Simulation summary

DFT (r2SCAN) predicts that Cs₃AlS₃ [No. 12] has a magnetic moment of 0.00 μB/formula unit. DFT (PBE) predicts that KMnBr2Cl2 [R-3] has a total magnetic moment of 4.00 μB per formula unit. DFT (PBE) gives HfSeS [No. 62] a total magnetic moment of 0.00 μB/formula unit. DFT (r2SCAN) gives MnCr₂O₄ [No. 216] (remark: another spin order may be lower) a magnetic moment of 6.00 μB per formula unit. hybrid DFT (HSE06) predicts that Ac₃AgSnS₇ [No. 4] has a total spin moment per formula unit of 0.00 μB. r2SCAN+rVV10 predicts that Sn(OH)Br [No. 137] has a net magnetisation per formula unit of 0.00 Bohr magnetons. DFT (r2SCAN) gives Ru2MnGe [Cmcm] a net magnetic moment of 0.00 μB per formula unit. r2SCAN+U predicts that BaNp6F25 [R-3m] has a total magnetic moment per formula unit of 19.00 μB. optB86b-vdW gives AlB2-type UB₂ a total spin moment of 0.00 μB per formula unit. DFT (r2SCAN) predicts that BaMnCoAs₂ [No. 119] (remark: other calculations of this phase find no net moment) has a magnetic moment of 5.04 μB per formula unit. mBEEF predicts that CrFeRhGe [No. 216] (remark: other calculations of this phase find no net moment) has a magnetic moment of 3.06 μB per formula unit. r2SCAN+rVV10 gives KAs₂Te [No. 11] a total magnetic moment of 0.00 μB per formula unit. hybrid DFT (HSE06) gives TiRhCoGe [No. 160] a total spin moment per formula unit of 0.00 μB. DFT-LDA gives L12 FeNi₃ [No. 221] a total magnetic moment of 4.78 μB per formula unit. r2SCAN+U+rVV10 gives Ag₃MoCl₈ [No. 21] a net moment of 1.70 μB/formula unit. DFT (r2SCAN) gives Sc₃ZrC₂SbHF [No. 186] a total magnetic moment of 0.00 μB/formula unit.